Computed values

We ran r2SCAN on Ra2LaAmO6 [I4/m] and found that its electron mass (in the ab plane) is 16 m_e.
We ran r2SCAN+D3 on melt-quenched amorphous As36Ge16Se37.4Te10.6 (remark: a learned potential made the glass) and found that its formation energy is -0.025 eV/atom.
We ran r2SCAN on Y2Pt3AgAl4 [P-4m2] and found that its states at Fermi level with spin-orbit coupling is 0.57 per eV per atom.
We ran r2SCAN+U on Ag3Mn(PO4)2 [P-1] and found that its field gradient Vzz (Mn) is -3.39 ×10²¹ V/m², its field gradient's asymmetry (Mn) is 0.61, its quadrupole coupling size (Mn) is 27.1 MHz, its highest NQR line (Mn) is 7.63 MHz, its field gradient Vzz (P) is -1.64 ×10²¹ V/m² and its field gradient's asymmetry (P) is 0.08.